[r²SCAN+DMFT at 600 K with a fixed double counting] Zr2TiCo3NiSn3 in P3m1, double counting: fixed, bands: r2scan, kelvin: 600: share of the density of states projected onto magnetic ions at the poorer gap edge in dynamical mean-field theory (0 if there is no gap or a wide band sets it) = 0.00 %, electronic heat capacity coefficient by DMFT = 58 mJ/(mol K²)
[r²SCAN+DMFT at 600 K with a fixed double counting] Ti6C5 in C2/m: share of the density of states projected onto magnetic ions at the poorer gap edge in dynamical mean-field theory (0 if there is no gap or a wide band sets it) = 0.00 %, electronic heat capacity coefficient by DMFT = 6.9 mJ/(mol K²)
[r²SCAN+DMFT at 600 K with a fixed double counting] Lu5Ni2Bi in I4/mcm: share of the density of states projected onto magnetic ions at the poorer gap edge in dynamical mean-field theory (0 if there is no gap or a wide band sets it) = 0.00 %, electronic heat capacity coefficient by DMFT = 18.88 mJ/(mol K²)
[r²SCAN+DMFT at 600 K with a fixed double counting] V2PtC in P63/mmc: share of the density of states projected onto magnetic ions at the poorer gap edge in dynamical mean-field theory (0 if there is no gap or a wide band sets it) = 0.00 %, electronic heat capacity coefficient by DMFT = 5.84 mJ/(mol K²)
[r²SCAN+DMFT at 600 K with a fixed double counting] LuVGe in I4/mmm, double counting: fixed, bands: r2scan, kelvin: 600: share of the density of states projected onto magnetic ions at the poorer gap edge in dynamical mean-field theory (0 if there is no gap or a wide band sets it) = 0.00 %, electronic heat capacity coefficient by DMFT = 9.6 mJ/(mol K²)
[r²SCAN+DMFT at 600 K with a fixed double counting] CoNi3Si2 in P21/m, double counting: fixed, bands: r2scan, kelvin: 600: share of the density of states projected onto magnetic ions at the poorer gap edge in dynamical mean-field theory (0 if there is no gap or a wide band sets it) = 0.00 %, electronic heat capacity coefficient by DMFT = 5.4 mJ/(mol K²)
[r²SCAN+DMFT at 600 K with a fixed double counting] NbVB3 in Cmcm: share of the density of states projected onto magnetic ions at the poorer gap edge in dynamical mean-field theory (0 if there is no gap or a wide band sets it) = 0.00 %, electronic heat capacity coefficient by DMFT = 4.75 mJ/(mol K²)
[PBEsol+DMFT at 600 K with a fixed double counting] Fe3B5 in P21/m, double counting: fixed, bands: pbesol, kelvin: 600: share of the density of states projected onto magnetic ions at the poorer gap edge in dynamical mean-field theory (0 if there is no gap or a wide band sets it) = 0.00 %, electronic heat capacity coefficient by DMFT = 48.8 mJ/(mol K²)